First-principles data

We ran r2SCAN on Ga₂Mg₆Zn (Immm) and found that its bare Drude plasma energy is 5.39 eV, its minimum Drude plasma frequency over polarization directions is 5.10 eV, its lowest plasmon energy ħω_pl is 1.90 eV, its width of the transparency window above the plasmon is 0.00 eV, its total solar absorptance of an opaque surface is 30 % and its luminous transmittance T_lum for a 10 nm thin film is 25 %.
When AuCa₂Si₃Zn₄ (P4̄m2) is calculated with r²SCAN+SOC, the electronic DOS in a window of about ±0.4 eV centered on the Fermi energy is 0.238 states/eV per atom.
When CdHK₂S₄Sb (P1̄) is calculated with r²SCAN+rVV10, the C11 is 49.4 GPa, the C12 is 11.8 GPa, the C13 is 12.9 GPa, the C22 is 37.2 GPa, the C23 is 14.2 GPa and the C33 is 44.7 GPa.
We ran r2SCAN on Mg2PdCu2 (R-3m) and found that its bulk elastic modulus is 93 GPa.
We ran vdW-DF3-opt1 on Au₃Pd (P6₃/mmc) and found that its electronic DOS in a window of about ±0.2 eV centered on the Fermi energy is 0.316 states/eV per atom.
When O₇P₂VZn (P1̄) is calculated with r²SCAN+U, the enthalpy of formation is -2.37 eV atom⁻¹.
We ran HSE06+SOC on electrons in CuIn2PSe2 (I-4m2) and found that its maximum S²σ/τ at room temperature is 1.1 ×10¹⁰ W/(m K² s), its maximum S²σ/τ at 600 K is 3.0 ×10¹⁰ W/(m K² s) and its maximum S²σ/τ at 900 K is 5.6 ×10¹⁰ W/(m K² s).
When ReGe (P213) (on the lattice of ReSi) is calculated with HSEsol, the computed E_gap is 0.00 eV.
We ran r2SCAN on Mo₃Na₂O₁₆Te₃ (C2) and found that its C11 is 55.4 GPa, its C12 is 25.0 GPa, its C13 is 27.6 GPa, its C22 is 60.5 GPa, its C23 is 17.6 GPa and its C33 is 58.7 GPa.
We ran r²SCAN+rVV10 on Au(111) bonded to GeO₂(110) (rutile structure) and found that its interfacial separation is 2.07 Å.
When BaMnCm2S5 (I4/mcm) is calculated with r²SCAN shifted to the HSE06 gap, the n(E ⊥ c) at 589 nm is 2.86 and the real part of the refractive index for E ∥ c at 589 nm is 2.89.
When Al₂Ga₂InP₅ (I4̄m2) (-1.5% biaxial strain in the (001) plane) is calculated with PBEsol, the strain perpendicular to the (001) plane is 1.477 %.
When the (100) surface plane of ScGe₂ (scandium digermanide) (Cmcm) (7.7 Å film) is calculated with PBEsol, the surface energy σ is 1.51 J/m².
When Ru₃V₄W (Pmmm) is calculated with r2SCAN, the saturation magnetic polarisation Js is 0.14 T and the degree of spin polarisation at the Fermi energy is 62 %.
When Au₂BaSn (R3̄m) is calculated with r2SCAN, the N(EF) including spin-orbit coupling is 0.37 per eV per atom.
When C₂N₃Ti₂W₃ (P6̄m2) is calculated with r2SCAN, the enthalpy of formation is -0.63 eV atom⁻¹.
We ran HSE06 on Br₅CsMnRb₂ (I4/mcm) and found that its magnitude of the largest Mn magnetic moment within atomic spheres is 4.40 Bohr magnetons.
We ran r²SCAN+rVV10 on a-La–Al–Zr–Hf–O (27.2 at.% La, 5.8 at.% Al, 3.9 at.% Zr, 1.9 at.% Hf and 61.2 at.% O) (remark: a learned potential made the glass) and found that its phonon heat capacity Cv(100 K) in the harmonic approximation is 0.174 J g⁻¹ K⁻¹, its phonon heat capacity Cv(150 K) in the harmonic approximation is 0.248 J g⁻¹ K⁻¹, its phonon heat capacity Cv(200 K) in the harmonic approximation is 0.300 J g⁻¹ K⁻¹, its phonon heat capacity Cv(250 K) in the harmonic approximation is 0.336 J g⁻¹ K⁻¹, its phonon heat capacity Cv(300 K) in the harmonic approximation is 0.361 J g⁻¹ K⁻¹ and its phonon heat capacity Cv(400 K) in the harmonic approximation is 0.391 J g⁻¹ K⁻¹.
When Cl₄Co₅Mo₄Na₂O₁₆ (P1̄) is calculated with r²SCAN+U, the C11 is 135 GPa, the C12 is 60.9 GPa, the C13 is 34.5 GPa, the C22 is 134 GPa, the C23 is 34.7 GPa and the C33 is 92.7 GPa.
We ran r2SCAN on CuTi₂V (P4/mmm) and found that its distance between the nearest titanium and copper atoms is 2.67 Å and its distance between the nearest titanium and vanadium atoms is 2.72 Å.
We ran r2SCAN on AgHf₄S₈ (F4̄3m) and found that its interband imaginary permittivity ε″ at 0.5 eV is 5.6, its interband imaginary permittivity ε″ at 0.75 eV is 1.0, its interband imaginary permittivity ε″ at 1 eV is 0.91, its interband imaginary permittivity ε″ at 1.25 eV is 0.99, its interband imaginary permittivity ε″ at 1.5 eV is 0.76 and its interband imaginary permittivity ε″ at 2 eV is 0.69.
We ran r²SCAN+rVV10 on C₃₉H₃₁NO₄S (P1) and found that its 2p orbital population per N atom (occupied states) is 3.4, its occupied N 2p band center relative to the valence band maximum is -4.47 eV, its 3p orbital population per S atom (occupied states) is 1.5 and its occupied S 3p band center relative to the valence band maximum is -7.46 eV.
We ran r2SCAN on HfZr3 (P63/mmc) and found that its CIELAB lightness L* is 83, its colour parameter a* is -2, its CIELAB b* (+ yellow, − blue) is 2 and its CIELAB chroma C* is 3.
When Ca₂GaIn₈ (P4/mmm) is calculated with r2SCAN, the interband imaginary permittivity ε″ at 0.5 eV is 180, the interband imaginary permittivity ε″ at 0.75 eV is 91, the interband imaginary permittivity ε″ at 1 eV is 58, the interband imaginary permittivity ε″ at 1.25 eV is 38, the interband imaginary permittivity ε″ at 1.5 eV is 32 and the interband imaginary permittivity ε″ at 2 eV is 18.
When Au₄InPd₅ (P4/mmm) is calculated with r2SCAN, the 450 nm reflectance is 54 %, the 550 nm reflectance is 60 %, the 633 nm reflectance is 65 % and the 650 nm reflectance is 65 %.
When Pbcn AlTaO4(010) on F-43m InSb(110) is calculated with r²SCAN+rVV10 with HSE06 band edges, the valence-band offset (AlTaO₄ minus InSb) is -2.75 eV and the conduction-band offset (AlTaO₄ minus InSb) is 2.14 eV.
We ran r²SCAN+rVV10 on Ag₂CdCs₂ (R3̄m) and found that its ρ × λ (worst axis) is 76.9 ×10⁻¹⁶ Ω m² and its spin polarisation of the current is -1 %.
We ran r2SCAN on Ti5FeRh4 (P4/mmm) and found that its interband imaginary permittivity ε″ at 0.5 eV is 75, its interband imaginary permittivity ε″ at 0.75 eV is 59, its interband imaginary permittivity ε″ at 1 eV is 37, its interband imaginary permittivity ε″ at 1.25 eV is 33, its interband imaginary permittivity ε″ at 1.5 eV is 27 and its interband imaginary permittivity ε″ at 2 eV is 18.
We ran r²SCAN with HSE06 band edges on V on Ge's site in Sr5Ge2N6 (C2/c) (remark: further charges may be stable) and found that its number of unpaired spins in charge state +1 is 0.00 and its number of unpaired spins in charge state 0 is 1.
When a Co₂F₂O₃Te(010) slab (Pnma) (outermost layer F, subsurface Co) is calculated with r²SCAN+U, the surface energy σ is 0.80 J/m².
We ran revTPSS on Ru5Au (P4/mmm) and found that its electronic DOS in a window of about ±0.2 eV centered on the Fermi energy is 1.111 states/eV per atom.
We ran r2SCAN on Ga_Sc in a-Sc₂O₃ (mean over sites) (remark: the same calculation in HSE06 failed its lab check; a learned potential made the glass) and found that its ε(+/0) − Ev is 0.13 eV, its ε(0/-) − Ev is 4.17 eV, its ε(-/2-) − Ev is 3.36 eV and its ε(0/2-) − Ev is 3.77 eV.